Ba₃MnThS₆ [R-3c]
functional: r2SCAN+rVV10
in-plane (ab) electron effective mass: 6.1 m_e
electron m* (∥ c): 3.2 m_e

MgZr2O5 [Cmcm]
functional: r2SCAN
aa component of the lattice thermal conductivity tensor at 300 K (BTE with r2SCAN force constants): 10.37 W m⁻¹ K⁻¹
κ_lat,b (300 K, BTE, r2SCAN): 8.06 W m⁻¹ K⁻¹
phonon thermal conductivity along the c axis at 300 K from r2SCAN Boltzmann transport calculations: 10.08 W m⁻¹ K⁻¹
κ-weighted median phonon MFP (r2SCAN, BTE, 300 K): 76.6 nm
average lattice thermal conductivity κL at 300 K without isotope scattering (Boltzmann transport equation, r2SCAN): 9.57 W m⁻¹ K⁻¹
4-phonon to total scattering rate ratio for heat-carrying modes (phonon BTE, r2SCAN, 300 K): 8.1 %

Sr₅Fe₄MoO₁₅ [C2/m]
functional: r2SCAN+U
band-gap shift per unit pressure: -2.2 meV/GPa
computed bandgap volume deformation potential αV: 0.35 eV
logarithmic volume derivative of the magnetic moment: 0.20
K: 161 GPa

TaW₂Cr [Imm2]
functional: PBEsol
lowest zone-center optical phonon frequency (negative if imaginary): 154.0 cm-1

La2NiP2 [I4/mmm], +1.5% biaxial strain in the (100) plane
functional: r2SCAN
lowest zone-center optical phonon frequency (negative if imaginary): 62.13 cm-1

TiRu₄Si₃ [I4₁/amd]
functional: r2SCAN
slope of wavenumber versus pressure for the highest mode at the Brillouin zone centre: 2.38 cm⁻¹ per GPa
Grüneisen parameter γ of the highest Γ-point mode: 1.42
pressure-induced shift rate of the highest-frequency Raman peak: 2.38 cm⁻¹ per GPa
min. mode Gruneisen parameter at Γ (wavenumbers over 50 cm⁻¹): 1.29
bulk modulus B under hydrostatic conditions: 275 GPa
highest Γ-point phonon frequency without LO–TO splitting: 461 cm-1

Fe₇Al₁₂ [P-1], (010) slab, Al termination above Fe, Al, Al and Fe
functional: r2SCAN
work function Φ: 4.41 eV

Mn₂CoB₂ [Cmmm]
functional: PBEsol+DMFT
largest long-lived d-shell local moment in the paramagnetic state: 1.732 μ_B
largest equal-time local magnetic moment of any d shell: 2.516 μ_B

Sr₂MgGa₄Al₃ [P-4m2]
functional: r2SCAN
electric field gradient Vzz at Sr: 2.07 ×10²¹ V/m²
Sr quadrupolar asymmetry parameter ηQ: 0.76
size of the Sr NMR quadrupolar coupling CQ: 15.3 MHz
maximum strontium nuclear quadrupole resonance (NQR) frequency: 2.42 MHz
electric field gradient Vzz at Mg: -0.95 ×10²¹ V/m²
Mg quadrupolar asymmetry parameter ηQ: 0.00

Fe2Ir3 [C2/m], spins up-up-down
functional: TM
remark: doubtful
total energy with respect to the ferromagnetically initialised state: 9.644 meV per Fe atom

Sr₂Pb₂CuFeO₆ [Pmc2₁]
functional: r2SCAN+U
ΔHf: -1.94 eV/atom

Sc₆MgPt₅ [Immm]
functional: r2SCAN
3d orbital population per Sc atom (occupied states): 1.9
occupied Sc 3d band centre relative to EF: -2.62 eV
5d orbital population per Pt atom (occupied states): 9.0
occupied Pt 5d band centre relative to EF: -3.75 eV